As$_2$OS$_2$ [P4/nmm] | HSE06+D3 | M$_{tot}$ per f.u. 0.00 μ_B
YGaGeO5 [Pbam] | DFT-r2SCAN | total spin moment 0.00 μB/formula unit
ScMn2In4 [I4/mmm] | DFT-r2SCAN (remark: another spin order may be lower) | net magnetic moment 7.02 μB/formula unit
Ni$_2$Si [Pnma] | DFT-r2SCAN | total magnetic moment 0.00 μB per formula unit
MoSe$_6$Sn$_2$ [C2/m] | HISS (remark: another spin order may be lower) | net magnetic moment 2.00 μB per formula unit
CoNi$_2$P$_3$ [Cmc2$_1$] | DFT-PBE | magnetic moment 0.00 μB per formula unit
alpha-NaFeO2-type SrHfN2 [R-3m] | r2SCANh | magnetic moment 0.00 μB/formula unit
As$_2$Pb$_3$ [R$\bar{3}$m] | r2SCAN+rVV10 | net magnetic moment 0.00 μB per formula unit
Al$_3$CoCu [P3m1] | DFT-r2SCAN | net magnetic moment 0.00 μB per formula unit
HfO$_8$V$_3$ [Pm] | DFT-PBEsol (remark: another spin order may be lower) | net magnetic moment 3.0 μB per formula unit
Bi$_2$CoO$_6$Ru [C2/m] | DFT-PBEsol (remark: another spin order may be lower) | total magnetic moment 1.13 μB per formula unit
CoO$_6$PbRu [P$\bar{3}$1c] | DFT-PBEsol (remark: another spin order may be lower) | magnetic moment 1.00 μB per formula unit
B2 YMg [Pm-3m] | DFT-r2SCAN | magnetic moment per formula unit 0.00 μB
Mn$_3$Sn [P6$_3$/mmc] | DFT-PBE (remark: other calculations of this phase find no net moment) | magnetic moment per formula unit 5.13 μB
KN$_6$W$_4$ [P$\bar{6}$m2] | DFT-r2SCAN | total spin moment per formula unit 0.00 μB
Er1 O9 Ru3 [P-3m1] | DFT-r2SCAN (remark: 4f moments left out) | magnetic moment per formula unit 0.00 μB
LaO$_6$RhTe [P$\bar{3}$1c] | DFT-HSE06 | magnetic moment 0.00 μB/formula unit
K2CrF6 [Fm-3m] | DFT-PBE | magnetic moment per formula unit 2.00 μB
C$_3$H$_3$S$_2$I [P$\bar{1}$] | HSE06+D3 | total magnetic moment 0.00 μB per formula unit
NaLiMnIBr3 [P1] | DFT-PBEsol (remark: another spin order may be lower) | net moment 5.00 μB/formula unit
Zr23S32 [P1] | DFT-r2SCAN | total spin moment 0.00 μB/formula unit
B$_2$LaRu$_3$ [P6/mmm] | DFT-r2SCAN | net magnetic moment 0.00 μB per formula unit
Se$_7$Zn$_6$ [C2/c] | r2SCAN+rVV10 | magnetic moment 0.00 μB per formula unit
FeAlCrO4 [Imma] | DFT-HSE06 | net magnetic moment 1.00 μB per formula unit
S$_3$Sb$_2$ [R$\bar{3}$m] | r2SCAN+D4 | total magnetic moment per formula unit 0.00 μB
Co$_2$FeNi$_2$Pt [P4mm] | DFT-PBEsol (remark: another spin order may be lower) | magnetic moment 7.76 μB/formula unit
La$_5$SbSe$_4$ [I4/mmm] | DFT-PBE | net magnetic moment 0.00 μB/formula unit
Os2TlP2 [I4/mmm] | r2SCAN+rVV10 | magnetic moment 0.00 μB/formula unit
Cl$_8$MnNp$_2$ [C2/m] | r2SCAN+U+rVV10 | total magnetic moment 0.00 μB/formula unit
Ge$_2$ScTa$_2$Y [P4mm] | DFT-r2SCAN | total magnetic moment 1.29 μB/formula unit
Ag$_{16}$BCa$_7$Se$_{16}$ [Cm] | r2SCANh | total magnetic moment per formula unit 0.00 μB
spinel Cr$_2$O$_4$Zn | RPBE (remark: in its own antiferromagnetic order) | total spin moment per formula unit 0.00 μB